First-principles data

Fm-3m YP(100) on F-43m GaP(110)
functional: r2SCAN+rVV10 with HSE06 band edges
remark: this method failed a lab check: a barrier's change between two metals on one substrate
electron Schottky barrier: 1.05 eV
hole Schottky barrier: 1.16 eV

Ca2GeO4 in Pbca
functional: HSE
computed energy band gap: 5.23 eV

Hf3Rh6Zn2Ga in Immm, no. 71
functional: r²SCAN
remark: without LO-TO splitting
highest-frequency Γ mode without LO–TO splitting: 204 cm^-1

Ag2Al3 in P-1, no. 2
functional: r²SCAN
ρλ product along the least favorable axis: 10.7 ×10⁻¹⁶ Ω m²

zinc telluride, As on the Te site, in the growth that favours it most
functional: r2SCAN+rVV10 with HSE06 band edges
formation energy E_f of the defect with charge +1 for a Fermi level at the top of the valence band: 1.45 eV
formation energy E_f of the defect with charge 0 for a Fermi level at the top of the valence band: 0.93 eV
formation energy E_f of the defect with charge -1 for a Fermi level at the top of the valence band: 1.00 eV

zinc hexafluoroarsenate in P-1, no. 2
functional: r2SCAN+rVV10
d_NN(As–F): 1.68 Å
d_NN(Zn–F): 2.03 Å

BaPuO4 in Pbcm, no. 57
functional: r2SCAN+U
E_form: -3.00 eV/atom

Sr2CoScPO3 in P4/nmm, no. 129, at 300 K
functional: r²SCAN
remark: metallic, and in good metals electrons carry most of the heat; the lattice part leaves out scattering by electrons, so may be too high
lattice contribution to the thermal conductivity parallel to a: 3.1 W/(m K)
lattice thermal conductivity along the b axis: 3.1 W/(m K)
κ_ph ∥ c: 1.3 W/(m K)